* KMnH₃ (P6₃/mmc): DFT-HSE06 unit cell volume 154.6 Å³, number of formula units Z 2
* YGaN₂ (R3̄m): PET-MAD-S 1.6 (machine-learned potential) unit cell volume (hexagonal axes, Z = 3) 143.1 Å³
* Mg₃Zn₃N₄ (I2₁3): DFT-HSE06 unit cell volume 941.6 Å³, number of formula units Z 8, volume per atom 11.77 Å³
* IrPt (Pmmn): revTPSS unit cell volume 116.0 Å³, number of atoms in the cell 8
* Ta₄IrAg₃ (Pmmm): DFT-HSE06 unit cell volume (8 atoms) 134.7 Å³
* WMo₂C₃ (Cm): DFT-HSE06 unit cell volume (12 atoms) 122.1 Å³
* Ti₂TaVGe₄Si₄ (C222): DFT-PBE unit cell volume (Z = 2) 358.1 Å³, volume per atom 14.92 Å³
* Nb₄Si₃ (Cmcm): DFT-r2SCAN unit cell volume (Z = 4) 446.3 Å³
* Ba4NiAu (C2/m): MACE-MPA-0 (machine-learned potential) unit cell volume (Z = 2) 570.8 Å³
* NbPt₂Sn₂ (P3m1): DFT-r2SCAN unit cell volume 103.4 Å³, number of atoms in the cell 5
* Sc₃N₂ (P3̄m1): mBEEF unit cell volume (Z = 1) 71.56 Å³
* Sc₄RuZnGa₂ (R3̄m): DFT-r2SCAN unit cell volume (hexagonal axes, 24 atoms) 428.9 Å³, volume per atom 17.87 Å³
* Lu2InS (R-3m): DFT-HSE06 unit cell volume (hexagonal axes) 279.5 Å³, number of atoms in the cell 12, volume per atom 23.29 Å³
* LaNaOTe (P4/nmm): DFT-HSE06 unit cell volume (Z = 2) 190.7 Å³, volume per atom 23.84 Å³
* PuPd₂GeSi (I4mm): DFT-r2SCAN unit cell volume (10 atoms) 179.2 Å³
* HfZrPd₃Ag (Imm2): HSEsol unit cell volume 405.9 Å³, number of formula units Z 4
* Zr₂Br₃ClI₄ (P1): r2SCAN+D3(BJ) unit cell volume 363.8 Å³, number of atoms in the cell 10
* GeO₂ (germanium dioxide) (P6₄22): LAK unit cell volume 149.3 Å³, number of atoms in the cell 9
* TiV₁₅O₂₄ (P1): DFT-r2SCAN unit cell volume (40 atoms) 398.4 Å³
* PtNiSi (P3m1): r2SCAN+SOC unit cell volume (Z = 2) 80.56 Å³
* Pb₂MgSe₃ (Immm): DFT-HSE06 unit cell volume (Z = 2) 317.9 Å³
* Zn₂NbOCl₆ (C2/m): r2SCAN+rVV10 unit cell volume 885.6 Å³, number of formula units Z 4
* Eu₂AgGa₇ (P4̄m2): PBE+U unit cell volume (Z = 1) 214.4 Å³
* Sr4HfZrSn2O12 (I4/m): DFT-PBEsol unit cell volume 538.7 Å³, number of formula units Z 2, volume per atom 13.47 Å³
* Al₆PAs₃Sb₂ (Pmm2): DFT (LDA) unit cell volume (Z = 1) 288.2 Å³
* KRb₂Pb₂Cl₈ (P1̄): DFT-r2SCAN unit cell volume (13 atoms) 545.9 Å³
* FeCr₇N₁₆ (P6̄m2): DFT-r2SCAN unit cell volume (24 atoms) 188.2 Å³
* MgHgSn₂As₄ (I4̄): WC unit cell volume (16 atoms) 455.7 Å³
* Pb₄SnSe₅ (R3̄m): PET-OMAD-S (machine-learned potential) unit cell volume (hexagonal axes) 840.6 Å³, number of formula units Z 3
* Na₂ZnB₂O₅ (P1̄): DFT-r2SCAN unit cell volume 239.6 Å³, number of atoms in the cell 20
* NbNiSi₃ (Cmmm): DFT-PBEsol unit cell volume 281.9 Å³, number of atoms in the cell 20
* GeTe2 (I-42d): PET-OMAD-S+D3(BJ) (machine-learned potential) unit cell volume 331.0 Å³, number of formula units Z 4, volume per atom 27.58 Å³